According to r2SCAN, IrRh3Ni2 in No. 123 has a ρλ along the worst axis of 14.5 ×10⁻¹⁶ Ω m².
At the r2SCAN level, Ir2NiCo in No. 119 shows a ρλ along the worst axis of 14.7 ×10⁻¹⁶ Ω m².
According to r2SCAN, YPtAuZn in R3m has a ρλ along the worst axis of 19.1 ×10⁻¹⁶ Ω m².
At the r2SCAN level, Sr2NiRh4Sn3 in P-4m2 shows a ρλ along the worst axis of 36.9 ×10⁻¹⁶ Ω m².
According to r2SCAN, Au5Rb7H2 in No. 71 has a ρλ along the worst axis of 158 ×10⁻¹⁶ Ω m².
According to r2SCAN, HfZrPd in I4mm has a ρλ along the worst axis of 13.1 ×10⁻¹⁶ Ω m².
At the r2SCAN level, Co3FeZr2 in No. 166 shows a ρλ along the worst axis of 16.7 ×10⁻¹⁶ Ω m² and a transport spin polarization of 46 %.
At the r2SCAN level, GaCdLi3 in No. 11 shows a ρλ along the worst axis of 25.1 ×10⁻¹⁶ Ω m².
At the r2SCAN level, AlAg2Li2 in No. 12 shows a ρλ along the worst axis of 11.9 ×10⁻¹⁶ Ω m².
At the r2SCAN level, Ga3CoHf4 in No. 25 shows a ρλ along the worst axis of 45.9 ×10⁻¹⁶ Ω m².
At the r2SCAN level, Ag2Cu9Y in No. 166 shows a ρλ along the worst axis of 15.9 ×10⁻¹⁶ Ω m².
At the r2SCAN level, NbVS2 in Pnma shows a ρλ along the worst axis of 324 ×10⁻¹⁶ Ω m².
At the r2SCAN level, Ni8BAs2 in No. 12 shows a ρλ along the worst axis of 20.0 ×10⁻¹⁶ Ω m².
According to r2SCAN, Al2Ga7Zn2 in No. 12 has a ρλ along the worst axis of 13.3 ×10⁻¹⁶ Ω m².
According to r2SCAN, IrLaGeP in No. 129 has a ρλ along the worst axis of 25.2 ×10⁻¹⁶ Ω m².
At the r2SCAN level, YCu6Ga4 in P-6m2 shows a ρλ along the worst axis of 15.2 ×10⁻¹⁶ Ω m².
According to r2SCAN, AuSc6Se3S2 in C2/m has a ρλ along the worst axis of 35.4 ×10⁻¹⁶ Ω m².
At the r2SCAN level, Ir12YB6 in No. 166 shows a ρλ along the worst axis of 18.1 ×10⁻¹⁶ Ω m².
According to r2SCAN, CuRu2Nb in No. 123 has a ρλ along the worst axis of 11.9 ×10⁻¹⁶ Ω m² and a transport spin polarization of -19 %.
According to r2SCAN, AgNi4La2Sb3 in No. 115 has a ρλ along the worst axis of 61.8 ×10⁻¹⁶ Ω m².
According to r2SCAN, Zn3Ni4Co in No. 123 has a ρλ along the worst axis of 20.5 ×10⁻¹⁶ Ω m².
According to r2SCAN, Ti4CBi2 in No. 139 has a ρλ along the worst axis of 66.5 ×10⁻¹⁶ Ω m².
According to r2SCAN, YRhIrB2 in I-4m2 has a ρλ along the worst axis of 17.9 ×10⁻¹⁶ Ω m².
According to r2SCAN, RuCaP in No. 129 has a ρλ along the worst axis of 16.3 ×10⁻¹⁶ Ω m².